tetragonal SnO(001) grown on orthorhombic P(010) | r²SCAN+rVV10 | work of separation per unit area: 0.31 J m⁻² | d_min (film–substrate): 3.70 angstrom | interface dipole: -0.22 eV
Pm-3m KNiF3(110) on F-43m GaN(110) | r²SCAN+rVV10 | work of separation per unit area: 1.62 J m⁻² | d_min (film–substrate): 1.89 angstrom | interface dipole: -0.07 eV
aragonite-type LaBO3(100) grown on hexagonal MoSe2(0001), lattice match 2 | r²SCAN+rVV10 | work of separation per unit area: 0.370 J m⁻² | d_min (film–substrate): 2.82 angstrom | interface dipole: -0.0114 eV
Fm-3m Cu(100) on I4/mmm BaO2(001) | r²SCAN+rVV10 (remark: this method failed a lab check: work of separation) | work of separation per unit area: 1.73 J m⁻²
Fm-3m TbAs(100) on F-43m GaAs(110) | r²SCAN+rVV10 (remark: this method failed a lab check: work of separation) | work of separation per unit area: 0.552 J m⁻²
tetragonal ZnP2(001) grown on cubic PbSe(100) | r²SCAN+rVV10 | work of separation per unit area: 0.543 J m⁻² | d_min (film–substrate): 2.43 angstrom | interface dipole: 0.543 eV
rutile CoF2(100) grown on half-Heusler YPtSb(110) | r²SCAN+rVV10 | work of separation per unit area: 1.75 J m⁻² | d_min (film–substrate): 2.16 angstrom | interface dipole: 1.04 eV
Fm-3m NiSi2(110) on P63/mmc Nb2AlC(0001) | r²SCAN+rVV10 | work of separation per unit area: 4.43 J m⁻² | d_min (film–substrate): 2.51 angstrom | contact potential difference Φ(NiSi2) − Φ(Nb2AlC): -0.08 eV
Sn(100) on a ZrO2(110) (polar orthorhombic hafnia type) substrate | r²SCAN+rVV10 (remark: this method failed a lab check: a work of adhesion's change between two substrates) | interface separation energy: 0.80 J m⁻² | adhesion work (no more than twice the surface energy of the metal): 0.80 J m⁻² | wetting angle: 70 degrees
I4/mmm In(101) on Pnma CaSnO3(010) | r²SCAN+rVV10 (remark: this method failed a lab check: work of separation) | work of separation per unit area: 1.16 J m⁻²
rhombohedral HgIn(01-12) grown on fcc Cu(100), lattice match 2 | r²SCAN+rVV10 | work of separation per unit area: 2.06 J m⁻² | d_min (film–substrate): 2.64 angstrom | contact potential difference Φ(HgIn) − Φ(Cu): -0.544 eV
AlB2-type YSi2(10-10) grown on fcc Cu(111), lattice match 2 | r²SCAN+rVV10 | work of separation per unit area: 2.59 J m⁻² | d_min (film–substrate): 2.19 angstrom | contact potential difference Φ(YSi2) − Φ(Cu): -0.280 eV